{"compound": "Ta3NbAs4", "space_group": "C2", "method": "r²SCAN", "unit cell volume [Å³]": 278.4, "number of formula units Z": 2, "volume per atom [Å³]": 17.40}
{"compound": "LiPbRhTi", "space_group": "F-43m", "method": "HSE06", "unit cell volume (Z = 4) [Å³]": 252.7}
{"compound": "Hf₄Ru₅Si", "space_group": "R-3m", "method": "r²SCAN", "unit cell volume (hexagonal axes) [Å³]": 479.7, "number of formula units Z": 3}
{"compound": "Cu₂Hg₂Se₅Sn", "space_group": "P2₁2₁2", "method": "r²SCAN+rVV10", "unit cell volume (Z = 4) [Å³]": 1004, "volume per atom [Å³]": 25.10}
{"compound": "CN₂NbTi₂", "space_group": "I4/mmm", "method": "PBEsol", "unit cell volume (Z = 2) [Å³]": 119.2}
{"compound": "KAg2PS4", "space_group": "I-42m", "method": "PBEsol+D3", "unit cell volume (16 atoms) [Å³]": 338.4}
{"compound": "InO₂V", "space_group": "R-3m", "method": "HISS", "unit cell volume (hexagonal axes) [Å³]": 153.6, "number of atoms in the cell": 12}
{"compound": "inverse Heusler Fe₂NiSi", "method": "r²SCAN", "unit cell volume (Z = 4) [Å³]": 177.9}
{"compound": "MgSe₂Zn", "space_group": "Pmn2₁", "method": "SevenNet-0 (machine-learned potential)", "unit cell volume [Å³]": 211.4, "number of formula units Z": 2}
{"compound": "BaRh2Zn", "space_group": "C2/m", "method": "r²SCAN", "unit cell volume (Z = 2) [Å³]": 188.1}
{"compound": "CdSiTe₄Zn", "space_group": "I-4", "method": "r²SCAN", "unit cell volume (14 atoms) [Å³]": 441.1}
{"compound": "HfPo", "space_group": "P63/mmc", "method": "r²SCAN", "unit cell volume (4 atoms) [Å³]": 103.2, "volume per atom [Å³]": 25.79}
{"compound": "AuBF₅", "space_group": "P4/n", "method": "rVV10", "unit cell volume (14 atoms) [Å³]": 186.3}
{"compound": "CuGaHg₂Te₄", "space_group": "I-4", "method": "PET-OMat-S (machine-learned potential)", "unit cell volume [Å³]": 515.7, "number of formula units Z": 2}
{"compound": "BaP₂Rh₂", "space_group": "I4/mmm", "method": "r²SCAN", "unit cell volume [Å³]": 198.4, "number of atoms in the cell": 10, "volume per atom [Å³]": 19.84}
{"compound": "Mg18In11", "space_group": "Cm", "method": "r²SCAN", "unit cell volume (Z = 2) [Å³]": 1339}
{"compound": "Ca₂NbO₆Sc", "space_group": "I4/m", "method": "PBE", "unit cell volume [Å³]": 252.4, "number of formula units Z": 2}
{"compound": "MgTi3C", "space_group": "Pm-3m", "method": "TM", "unit cell volume (5 atoms) [Å³]": 76.05}
{"compound": "Ba₂F₁₂HfZr", "space_group": "C222", "method": "CHGNet 0.3.0 (machine-learned potential)", "unit cell volume [Å³]": 498.6, "number of formula units Z": 2}
{"compound": "BLiPt₃", "space_group": "P-62m", "method": "r²SCAN", "unit cell volume [Å³]": 193.5, "number of atoms in the cell": 15}
{"compound": "AlSr", "space_group": "Cmcm", "method": "MACE-MPA-0 (machine-learned potential)", "unit cell volume [Å³]": 268.6, "number of formula units Z": 4, "volume per atom [Å³]": 33.57}
{"compound": "CuPd₃Sn₄", "space_group": "P-3m1", "method": "PET-OMat-S (machine-learned potential)", "unit cell volume [Å³]": 162.9, "number of formula units Z": 1, "volume per atom [Å³]": 20.37}
{"compound": "AgAuGa4", "space_group": "P4/mmm", "method": "HSE06", "unit cell volume [Å³]": 116.7, "number of formula units Z": 1}
{"compound": "Au₂CaGeS₄", "space_group": "I222", "method": "r²SCAN", "unit cell volume (16 atoms) [Å³]": 383.9}
{"compound": "Sn3Si2Ge", "space_group": "Imm2", "method": "GFN1-xTB (tight binding)", "unit cell volume (Z = 2) [Å³]": 329.5}
{"compound": "O₆ScTa₂", "space_group": "P321", "method": "r²SCAN", "unit cell volume [Å³]": 311.3, "number of atoms in the cell": 27}
{"compound": "ordered Mg₀.₄Zn₀.₆Te", "space_group": "R3m", "method": "MACE-MPA-0 (machine-learned potential)", "unit cell volume (hexagonal axes) [Å³]": 951.1, "number of atoms in the cell": 30}
{"compound": "ordered In₀.₅Sc₀.₅N", "space_group": "P-4m2", "method": "PBE", "unit cell volume (4 atoms) [Å³]": 60.97}
{"compound": "Ag₃Al₂La", "space_group": "P6/mmm", "method": "PET-OMat-S (machine-learned potential)", "unit cell volume (Z = 1) [Å³]": 123.2}
{"compound": "AlGaLa₂O₆", "space_group": "C2/m", "method": "r²SCAN", "unit cell volume [Å³]": 226.8, "number of formula units Z": 2}
{"compound": "orthorhombic AgCl₂Cs", "method": "HSE06", "unit cell volume [Å³]": 496.8, "number of atoms in the cell": 16}
{"compound": "CO₈Si₃", "space_group": "P3m1", "method": "PBEsol", "unit cell volume (12 atoms) [Å³]": 182.5}